{"formula": "CsHBr2", "sg": "I4/mcm, no. 140", "xc": "r²SCAN", "cell volume V (Z = 4) [Å³]": 559.6}